Simulation summary

| Compound | Symmetry | Case | observed | Functional | Remark | Result |
|---|---|---|---|---|---|---|
| KFeAs | P4/nmm | - | - | DFT-PBE | - | largest atomic moment 2.12 μB; magnetisation 0.00 T; size of the spin polarisation at Fermi level 0.0 %; lead of parallel spins over the best other order -88 meV per magnetic atom |
| Tl$_2$BeCl$_4$ | Pnma | - | - | DFT-r2SCAN | - | magnetic moment 0.0 μB/atom |
| RbZn$_4$As$_3$ | P4/mmm | point defect V$_{\mathrm{Zn}}^{×}$, 32-atom cell, from the pure elements | - | DFT-r2SCAN | doubtful | formation energy 1.1 eV |
| ordered SnS$_{0.5}$Se$_{1.5}$ | - | atomically thin sheet | - | DFT-PBEsol | doubtful | electron affinity 5.3 eV |
| rock-salt LiCl | - | +3.6% biaxial strain in the (001) plane, other dimensions held | - | DFT-PBE | - | energy relative to the unstrained cell 7.510 meV/atom; mean in-plane stress, positive in tension 2.171 GPa |
| Sr$_2$SnSiO$_6$ | Fm-3m | - | - | DFT-r2SCAN | - | density 6.09 g/cm³; energy above competing phases 133 meV/atom; cohesive energy 5.60 eV/atom |
| LiTaMoO$_6$ | P2$_1$/c | - | - | DFT-r2SCAN | - | density 6.49 g/cm³; energy above competing phases 53 meV/atom; cohesive energy 6.10 eV/atom |
| manganochromite (MnCr$_2$O$_4$) | - | - | density 4.97 g/cm³ (spinel) | r²SCAN+U | - | density 4.91 g/cm³ |
| LaIrSi$_3$ | I4mm | -2.25% biaxial strain in the (110) plane | - | DFT-PBEsol | without LO-TO splitting | highest zone-center phonon 407 cm-1 |
| CaZn$_5$ | P6/mmm | - | - | DFT-PBEsol | - | lowest optical phonon at the zone centre (negative if imaginary) 75.35 cm⁻¹ |
| BaThN$_2$ | P6$_3$/mmc | - | - | DFT-r2SCAN | - | magnetic moment 0.0 μB/atom |
| SrAu$_2$Hg | Fm-3m | - | - | DFT-r2SCAN | - | volume 24 Å³/atom |
| B1 ZrN | - | -2.25% biaxial strain in the (001) plane, other dimensions held | - | DFT-PBE | - | resistivity times mean free path, ρλ (in the basal plane) 6.377 10⁻¹⁶ Ω m²; resistivity times mean free path, ρλ (along c) 6.647 10⁻¹⁶ Ω m²; energy relative to the unstrained cell 27.29 meV/atom; mean in-plane stress, positive in tension -16.69 GPa |
| K$_2$(BF$_4$)Cl | P-4m2 | - | - | DFT-r2SCAN | - | formation energy -2.9 eV/atom |
| LiFeO2 | C2/c | double counting: following, kelvin: 600 | - | PBEsol+DMFT at 600 K | - | magnetic ions' share of the states at the poorer edge of the gap by DMFT, taken as 0 if there is no gap or a wide band sets it 41 % |
| Al3Pb | Pm-3m | - | - | DFT-PBEsol | - | volume 21 Å³/atom |